compound  symmetry  system  method  remark  result
triclinic PrBi7Sn6O24  P1  -  r2SCAN meta-GGA  -  shear modulus 44 GPa; Young's modulus 112 GPa
monoclinic TlBiSnS3  P21/m  -  r2SCAN+rVV10  -  layer electron affinity 3.53 eV; layer thickness between outermost nuclei 9.80 Å; layer spacing in the crystal 9.44 Å; shortest contact between layers 3.13 Å
sinoite (Si2ON2)  -  interstitial H atom, at the allowed chemical potentials that minimize its formation energy  r2SCAN with HSE06 band edges  -  formation energy with Fermi level at valence band top (charge +1) -1.12 eV; formation energy with Fermi level at valence band top (charge 0) 3.14 eV; formation energy with Fermi level at valence band top (charge -1) 6.60 eV
hexagonal CsMo3Se3  P63/m  p-type carriers  r2SCAN + spin-orbit coupling  The undoped crystal's own electrons and holes change the coefficient by 10 μV/K or more up to 10²⁰ per cm³ at 300 K, up to 10²⁰ at 600 K and up to 10²⁰ at 900 K, and the second set's often at heavier doping and lower temperature too. Those values, of which some even have their sign reversed, hang on the gap, and on giving electrons and holes the same relaxation time. r2SCAN usually makes a gap too narrow. HSE06 gives these bands a gap of 0.02 eV  Seebeck coefficient at 300 K (doping 1e+18 per cm³) -1 μV/K; Seebeck coefficient at 300 K (doping 1e+19 per cm³) 4 μV/K
orthorhombic PbBeSnTe3  Imm2  -  r2SCAN meta-GGA  doubtful: it relaxed to a cell whose proportions differ from the given one's by over 8%  lowest optical phonon at the zone centre (negative if imaginary) -313.2 cm⁻¹
hexagonal Ba3(BO3)As  P63/mmc  B vacancy, at the allowed chemical potentials that minimize its formation energy  r2SCAN with HSE06 band edges  further charges may be stable  formation energy with Fermi level in mid gap 4.34 eV
orthorhombic Cs2Zn(N3)4  Pca21  (010) surface, outermost layer Cs (out of Cs2N2), subsurface a half-occupied layer of N, a half-occupied layer of N, a half-occupied layer of N, CsN2 (out of Cs2N2) and N  r2SCAN meta-GGA  -  filled surface states above valence top 0.55 eV; tensile surface stress averaged over directions 0.2 N/m
Mg2CdO3  P-3m1  -  HSE12  -  calculated band gap 4.16 eV